First-principles data

[HSE06] zinc beryllium oxide (Zn2BeO3) (Imm2): total magnetic moment = 0.00 μB/formula unit
[PBEsol] Ti2FeCo intermetallic (P4/mmm): total magnetic moment = 0.70 μB/formula unit
[SCAN] Li2CdZnGeO5 (P21): total magnetic moment = 0.00 μB/formula unit
[r2SCAN] cerium aluminum germanide (CeAl2Ge2) (P-3m1) (remark: the magnetic order is undecided): total magnetic moment = 0.00 μB/formula unit
[r2SCAN] TiCoIrAl intermetallic (Pmmm) (remark: another spin order may be lower): total magnetic moment = 1.00 μB/formula unit
[LDA] Mn2GeS4 (I-42m): total magnetic moment = 0.00 μB/formula unit
[r2SCAN] Sc5Ga2 intermetallic (Ibam): total magnetic moment = 2.48 μB/formula unit
[r2SCAN+U+rVV10] CoBO3 (R-3c): total magnetic moment = 0.00 μB/formula unit
[r2SCAN] gadolinium cadmium aluminum sulfide (Gd3CdAlS7) (P63): total magnetic moment = 0.00 μB/formula unit
[PBEsol] TiNbAl intermetallic (I4mm): total magnetic moment = 0.00 μB/formula unit
[r2SCAN] rubidium lithium oxide (RbLi3O2) (C2/m): total magnetic moment = 0.00 μB/formula unit
[r2SCAN+rVV10] TlSe3Cl (P2/c): total magnetic moment = 0.00 μB/formula unit
[HSE06+D3] CaSnCl4 (C2/m): total magnetic moment = 0.00 μB/formula unit
[r2SCAN+rVV10] Cs2KEuF6 (Fm-3m) (remark: the magnetic order is undecided): total magnetic moment = 6.0 μB/formula unit
[r2SCAN] barium nickel osmium oxide (Ba2NiOsO6) (P-3m1) (remark: the magnetic order is undecided): total magnetic moment = 2.67 μB/formula unit
[r2SCAN] strontium manganese oxide (Sr3Mn2O6) (R-3c): total magnetic moment = 2.00 μB/formula unit
[PBEsol] Fe2Co5 (C2/m): total magnetic moment = 13.17 μB/formula unit
[B3PW91] ScInGaCrO6 (R3) (remark: another spin order may be lower): total magnetic moment = 3.0 μB/formula unit
[r2SCAN+U] manganese orthotitanate (Fddd): total magnetic moment = 0.00 μB/formula unit
[r2SCAN] niobium molybdenum carbide (Nb3Mo2C) (P4/nmm): total magnetic moment = 0.00 μB/formula unit
[r2SCAN+rVV10] TaFeP (Pnma): total magnetic moment = 0.00 μB/formula unit
[r2SCAN] Mg2ZrIn4 intermetallic (I4/mmm): total magnetic moment = 0.00 μB/formula unit
[r2SCAN+SOC] FePt2Ni (P4/mmm): total magnetic moment = 5.07 μB/formula unit
[r2SCAN] Pt2NiGe (Fmmm): total magnetic moment = 0.00 μB/formula unit
[PBE] AuPdNi2 intermetallic (I-4m2) (remark: another spin order may be lower): total magnetic moment = 1.41 μB/formula unit
[HSE06] chalcopyrite BeSiAs2 (I-42d): total magnetic moment = 0.00 μB/formula unit
[PBEsol] AuCrTe2 (P-3m1) (remark: another spin order may be lower): total magnetic moment = 3.20 μB/formula unit
[r2SCAN+U] copper manganese fluoride (Cu5MnF12) (C2/m): total magnetic moment = 0.00 μB/formula unit
[PBEsol] NiSi3 (R3m): total magnetic moment = 0.00 μB/formula unit
[r2SCAN] HfZr2Sn4Sb2 (C2): total magnetic moment = 0.00 μB/formula unit
[HSE06] zinc oxide (P6cc): total magnetic moment = 0.00 μB/formula unit
[r2SCAN] MgAs2O6 (P-31m): total magnetic moment = 0.00 μB/formula unit